DFT results

* CoAsP in P21/c, No. 14: TPSS (remark: doubtful) orientationally averaged effective hole mass (harmonic average) 0.444 mₑ
* FeNi5As in P4/mmm, No. 123: LAK V/N 12.6 Å³/atom
* Rb2NaMnI6 in R-3m, No. 166: r2SCAN+U+rVV10 ΔE_f -1.15 eV per atom
* TaB in Cmcm, No. 63, neutral tantalum vacancy defect (Vac_Ta), μ_Ta at the Ta-rich limit: r2SCAN meta-GGA formation energy without structural relaxation 4.88 eV, Δμ_tot 0.0 μB
* ScRh4 in I4/m, No. 87: r2SCAN meta-GGA Sc 3d PDOS at E_F (states/eV/Sc atom) 0.32, Rh 4d PDOS at E_F (states/eV/Rh atom) 1.07
* Ba6RhPtAu2 in R3: r2SCAN meta-GGA D(E_F) with spin-orbit interaction 0.68 per eV per atom
* MoMnIrGe in F-43m, No. 216, +2% uniaxial deformation along [001]: WC (remark: doubtful) total magnetic moment per atom 0.53 μB per atom
* CaAsP in Pm, No. 6: r2SCAN meta-GGA B/G 1.54, longitudinal wave speed c_L 5.27 km/s, transverse speed of sound 3.11 km/s, average elastic wave velocity v_m 3.44 km/s, θ_Debye 367 K, glass limit of κ_lat 0.82 W/m·K